Formula & Space group & System & Theory & Remark & Result & lab value \\
\hline
RbScSiSe4 & P21/m & - & r²SCAN+rVV10 & - & quadrupole coupling size (Sc) 16.5 MHz; highest NQR line (Sc) 3.32 MHz; field gradient Vzz (Si) 0.94 ×10²¹ V/m²; field gradient's asymmetry (Si) 0.84 & - \\
Ti2CuAl3 & R-3m, rhombohedral & +2.25% (11-20) biaxial strain, out-of-plane dimension fixed & HSE & - & density of states within about 0.2 eV of the Fermi level 0.241 states/eV per atom; spin polarisation near the Fermi level -60.59 %; largest spin moment on one atom 0.887 μB; energy relative to the unstrained cell 14.20 meV/atom; mean in-plane stress, positive in tension 6.296 GPa & - \\
CoCu12 & Im-3 & - & GGA-PBEsol & - & shear modulus 38 GPa; Young's modulus 105 GPa & - \\
Sm3AgN & Pm-3m, cubic & - & r²SCAN & - & shear modulus 33 GPa; Young's modulus 87 GPa & - \\
SrAl2Se2S2 & Cccm & - & r²SCAN+rVV10 & - & mean phonon frequency (Sr) 100 cm-1; mean phonon frequency (Al) 325 cm-1; mean phonon frequency (Se) 146 cm-1; mean phonon frequency (S) 244 cm-1 & - \\
RuIr & Pmmn, orthorhombic & - & r²SCAN & - & states at the Fermi level 0.84 per eV per atom & - \\
RbCu2OsCl8 & P-1 & - & HSE & - & computed least direct gap 0.67 eV & - \\
Mn2Pt9Zn & P4/mmm & - & r²SCAN & - & volume 14.9 Å³/atom & - \\
InGaAl2P4 & P-42m, tetragonal & - & r²SCAN & without LO-TO splitting & highest zone-center phonon 425 cm-1 & - \\
Ti6VIr5 & Cmmm, orthorhombic & - & r²SCAN & - & volume 14.7 Å³/atom & - \\
Zr2RuPt5 & Pbam, orthorhombic & - & r²SCAN & - & absorption of a small sphere in water (400 to 700 nm) 7.1 μm²/μm³; absorption of a small sphere in water (700 to 1350 nm) 4.0 μm²/μm³ & - \\
CaYRhPd & F-43m & neutral Y vacancy, Y-rich & r²SCAN & - & formation energy 3.37 eV & - \\
MgB9N & R-3m & N 1s core level, reference: TiN, in space group 225 & r²SCAN & - & binding energy from the valence band top 396.89 eV; binding energy shift -0.28 eV; initial state part of the shift -1.80 eV; screening part of the shift 1.52 eV & - \\
CeOCl & P4/nmm & - & r²SCAN+U & - & shear modulus 38.5 GPa; Young's modulus 99.0 GPa; Poisson ratio 0.29; density 5.55 g/cm³; hydrostatic bulk modulus 75.5 GPa; universal anisotropy index 0.51 & density 5.5 g/cm³ (tetragonal) \\
C26H28O2S4 & P-1 & - & r²SCAN+rVV10 & - & bulk over shear modulus 2.13; longitudinal sound speed 3.82 km/s; transverse sound speed 2.05 km/s; mean sound speed 2.29 km/s; Debye temperature 324 K; minimum lattice thermal conductivity 0.99 W/(m K) & - \\
SbOF3 & P4_2/mnm, tetragonal & - & r²SCAN+rVV10 & - & energy above hull 52 meV/atom; cohesive energy 3.79 eV/atom; density 4.97 g/cm³; formation energy with spin-orbit coupling -2.118 eV/atom & - \\
MgAlCrS4 & Imma, orthorhombic & temperature: 600 K & r²SCAN & - & frequency below which heat is carried in 100 nm grains (50%) 89 cm-1; frequency below which heat is carried in 100 nm grains (90%) 248 cm-1 & - \\
SrPb2Bi & P4/mmm, tetragonal & (110) biaxial strain, ε = +1.6% & r²SCAN & - & computed band gap 0.00 eV & - \\
Fe3TlCd2 & P4/mmm & - & r²SCAN & - & density of states within about 0.2 eV of the Fermi level 0.459 states/eV per atom; spin polarisation near the Fermi level -43.47 %; largest spin moment on one atom 3.074 μB; orbital moment of the most magnetic element 0.055 μB & - \\
ZnPtAsO6 & P-31c, trigonal & - & r²SCAN & - & bulk modulus 162 GPa & - \\
Sc2Rh6C & Fm-3m & - & r²SCAN & - & field gradient Vzz (Sc) 0.00 ×10²¹ V/m²; field gradient Vzz (Rh) -2.11 ×10²¹ V/m²; field gradient's asymmetry (Rh) 0.00; field gradient Vzz (C) 0.00 ×10²¹ V/m² & - \\
CH3EuO7S & P4_3, tetragonal & - & r²SCAN+rVV10 & - & computed band gap 0.44 eV & - \\
YSc5N6 & P-3m1 & - & HSE & - & formation energy -2.02 eV/atom & - \\
KHTeOF4 & P21 & - & r²SCAN & - & electrons per atom (filled shells, K 3p) 6.0; band centre from the valence band top (filled shells, K 3p) -10.31 eV; electrons per atom (filled shells, H 1s) 0.3; band centre from the valence band top (filled shells, H 1s) -5.83 eV; electrons per atom (filled shells, Te 5s) 1.5; band centre from the valence band top (filled shells, Te 5s) -7.36 eV & - \\